Computed values

Re2SSeTe2 in P3m1
functional: rev-vdW-DF2
conventional cell volume: 130.8 Å³
number of formula units Z: 1
volume per atom: 21.80 Å³

AgPd5Te in P4/mmm
functional: HISS
cell volume: 119.7 Å³
number of formula units Z: 1
volume per atom: 17.10 Å³

orthorhombic IrSi
functional: r2SCAN+rVV10
volume of the unit cell: 112.2 Å³
number of atoms in the cell: 8
volume per atom: 14.02 Å³

SrCoAl2 in Cmcm
functional: DFT (r2SCAN)
unit-cell volume: 334.6 Å³
number of atoms in the cell: 16
volume per atom: 20.91 Å³

SSe5Sn6 in C2/m
functional: PET-OMat-S (machine-learned potential)
volume of the unit cell: 655.5 Å³
number of atoms in the cell: 24

Ca2YS3 in P-3m1
functional: DFT (LDA)
unit cell volume: 125.4 Å³
number of atoms in the cell: 6

BaO2Sr in P4/mmm
functional: DFT-PBE
volume of the unit cell: 80.20 Å³
number of formula units Z: 1
volume per atom: 20.05 Å³

cristobalite-type BO4P in I-4
functional: DFT (LDA)
unit cell volume (Z = 2): 122.9 Å³

S2Se3TeZn6 in Cm
functional: PET-OMat-S (machine-learned potential)
unit-cell volume: 559.9 Å³
number of atoms in the cell: 24

Ta6AlGeC4 in P-6m2
functional: DFT (r2SCAN)
unit cell volume: 157.7 Å³
number of atoms in the cell: 12

CuSc7O12 in R3
functional: DFT (r2SCAN)
cell volume V (hexagonal axes): 685.2 Å³
number of formula units Z: 3

BeCd2Hg2Te5 in P1
functional: hybrid DFT (HSE06)
unit cell volume (Z = 1): 321.7 Å³

Co3Cu10Ni in C2
functional: EAM (force field)
unit-cell volume: 325.0 Å³
number of formula units Z: 2
volume per atom: 11.61 Å³

CaScCu2Ga2 in P-3m1
functional: DFT (LDA)
unit cell volume (Z = 1): 104.0 Å³

IIrTe in P21/c
functional: r2SCAN+rVV10
volume of the conventional unit cell: 328.1 Å³
number of formula units Z: 4

Ge2Si2Sn in R3m
functional: PET-OMAD-S (machine-learned potential)
unit-cell volume (hexagonal axes): 713.0 Å³
number of formula units Z: 6

Bi3SbSeTe5 in Cm
functional: DFT-PBEsol
unit cell volume: 659.3 Å³
number of atoms in the cell: 20

Pd15PtBi4 in P4/mmm
functional: DFT (r2SCAN)
cell volume: 335.6 Å³
number of formula units Z: 1
volume per atom: 16.78 Å³

As2Rh5 in R-3
functional: r2SCAN+rVV10
unit cell volume (hexagonal axes, 63 atoms): 968.3 Å³

NaBiS2 in Cccm
functional: DFT-PBEsol
volume of the conventional unit cell: 740.3 Å³
number of formula units Z: 8

Zr3RuZn2 in P4/mmm
functional: PET-OMAD-S (machine-learned potential)
cell volume (Z = 1): 105.2 Å³
volume per atom: 17.54 Å³

As2Mg2PSbSi2 in C2
functional: DFT-PBEsol
cell volume V: 384.7 Å³
number of formula units Z: 2

Pb3Rh5 in Cmmm
functional: DFT (r2SCAN)
conventional cell volume (16 atoms): 274.6 Å³
volume per atom: 17.17 Å³

ZrTiCo2P2 in P-4m2
functional: DFT (LDA)
volume of the unit cell: 82.28 Å³
number of formula units Z: 1